DFT-r2SCAN gives Rb2NbSeCl5 (I4mm) a unit cell volume (18 atoms) of 529.6 Å³.
DFT-r2SCAN predicts that BaGd2S4 (#62) has a unit cell volume (Z = 4) of 739.2 Å³ and a volume per atom of 26.40 Å³.
DFT-PBEsol gives iridarsenite (IrAs2) (P21/c) a unit cell volume (12 atoms) of 208.9 Å³.
r2SCAN+rVV10 gives Lu3YTe6 (#12) a unit cell volume of 1325 Å³, a number of atoms in the cell of 40 and a volume per atom of 33.12 Å³.
DFT-PBEsol predicts that B1 InN has a unit cell volume (8 atoms) of 100.6 Å³ and a volume per atom of 12.57 Å³.
DFT-r2SCAN gives TiV8Mo3 (#156) a unit cell volume of 171.0 Å³ and a number of atoms in the cell of 12.
optB86b-vdW predicts that orthorhombic perovskite SmScO3 has a unit cell volume (Z = 4) of 253.2 Å³.
DFT-r2SCAN gives La2YIn3Te6 (C2/m) a unit cell volume (24 atoms) of 872.3 Å³.
DFT-HSE06 predicts that LaTaO4 (#51) has a unit cell volume (12 atoms) of 160.6 Å³.
r2SCAN+rVV10 predicts that MgBeSe2 (#33) has a unit cell volume of 339.2 Å³, a number of atoms in the cell of 16 and a volume per atom of 21.20 Å³.
DFT-PBEsol gives Ta2AsP (#187) a unit cell volume of 64.88 Å³ and a number of formula units Z of 1.
DFT-r2SCAN predicts that Y2W2C3 (C2/m) has a unit cell volume of 206.8 Å³ and a number of formula units Z of 2.
DFT-r2SCAN predicts that NbAs2 (#12) has a unit cell volume of 218.3 Å³ and a number of formula units Z of 4.
SevenNet-0 (machine-learned potential) predicts that Be5S4Te (I-4m2) has a unit cell volume of 316.9 Å³, a number of formula units Z of 2 and a volume per atom of 15.84 Å³.
DFT-r2SCAN predicts that TaTiCo3Cu (#160) has a unit cell volume (hexagonal axes) of 222.5 Å³ and a number of formula units Z of 3.
rVV10 predicts that MoPd (#51) has a unit cell volume of 62.63 Å³ and a number of formula units Z of 2.
PBEsol+D3 gives In6PAs3Sb2 (Pmm2) a unit cell volume of 355.0 Å³ and a number of formula units Z of 1.
PET-OMat-S (machine-learned potential) predicts that TaCuAg (#129) has a unit cell volume (6 atoms) of 95.93 Å³.
DFT-r2SCAN gives Ag3Bi (Pmm2) a unit cell volume (4 atoms) of 83.48 Å³ and a volume per atom of 20.87 Å³.
r2SCAN+rVV10 gives ScZrSb (#139) a unit cell volume of 273.7 Å³ and a number of atoms in the cell of 12.
DFT-PBEsol predicts that Sc2Se (#186) has a unit cell volume (Z = 2) of 131.4 Å³ and a volume per atom of 21.90 Å³.
DFT-r2SCAN gives W3Ge5As (#5) a unit cell volume (18 atoms) of 275.0 Å³.
revPBE predicts that hcp Rh (P63/mmc) has a unit cell volume (2 atoms) of 28.68 Å³.
r2SCAN+D3(BJ)-ATM gives Mg3ZnS4 (#215) a unit cell volume (8 atoms) of 173.0 Å³ and a volume per atom of 21.62 Å³.